DFT results

Compound, Space group, System, Method, Remark, Total magnetic moment per atom [μ_B/atom]
Ce8MnS17, "C2/m, No. 12", -, r²SCAN, -, 0.19
Pb2Mo(PO4)(P2O7), P21/c, -, r2SCAN+U, -, 0.00
Fe2CoNiB4, Amm2, "+1% biaxial strain in the (010) plane, other dimensions held", GGA-PBEsol, -, 0.15
In3NiSn2Y3, "P-62m, No. 189", -, r²SCAN, -, 0.00
CoPt4Rh, "Cmmm, No. 65", -, AM05, -, 0.57
B2 CoZr, "Pm-3m, No. 221", -, B3LYP, -, 0.51
CNRe3, "P-3m1, No. 164", -, r²SCAN, -, 0.00
B4BaIr2Os2Sr, "P-4m2, No. 115", -, r²SCAN, -, 0.00
GdAg2, I4/mmm, -, r²SCAN, -, 0.00
Ti4AuC2S, P-6m2, -, r²SCAN, -, 0.05
BaCoMnO5Y, "Pm, No. 6", -, r²SCAN, -, 0.18
poitevinite (CuSO4·H2O), -, -, r2SCAN+U, -, 0.00
As2CeMgPd2, "P-3m1, No. 164", -, r²SCAN, -, 0.00
Co4Ta, "I4/m, No. 87", -, GGA-PBEsol, doubtful: it relaxed to a cell whose proportions differ from the given one's by over 8%, 0.66
AgCo2Te, "P-3m1, No. 164", -, r²SCAN, -, 0.00
Ga-1212 Cu2EuGaO7Sr2, -, -, r²SCAN, -, 0.46
Cd4LuMn2S18Sc2Tl3Zn6, "R-3m, No. 166", -, r²SCAN, -, 0.00
Fe2Ni3Pt2(001) surface, "I4/mmm, No. 139", film thickness 12.4 Å, BEEF-vdW, -, 1.19
TaNb3Te8, P-6m2, -, r2SCAN+rVV10, the magnetic order is undecided, 0.13
As2Co4Zr, "P42/mnm, No. 136", -, r²SCAN, -, 0.00
CaF6Tc, "P312, No. 149", -, r²SCAN, -, 0.00
BaMnO6Os, "P312, No. 149", (0001) in-plane biaxial strain of -3%, HSE06, doubtful, 0.11
SrSe2, P63/mmc, -, optB86b-vdW, -, 0.00
Pt3Si2Tm, "Imma, No. 74", -, r²SCAN, 4f moments left out; the magnetic order is undecided, 0.05
Cu2NiO5Zn, "P-1, No. 2", -, r2SCAN+U, -, 0.00
MnNbSe3, P21/m, -, HISS, -, 0.04
Al3GaO6, "Pna21, No. 33", -, HSE06, -, 0.00
CdPo, "F-43m, No. 216", -, HSE06, -, 0.00
perovskite CuF3K, "I4/mcm, No. 140", -, r²SCAN, in its own antiferromagnetic order, 0.00
Ni5Si(10-10) surface, "P-62m, No. 189", film thickness 3.7 Å, r²SCAN, -, 0.42
AlSb, "P42/mnm, No. 136", -, r²SCAN, -, 0.00
NiO6SiY2, "P21/c, No. 14", -, r2SCAN+U, the magnetic order is undecided, 0.00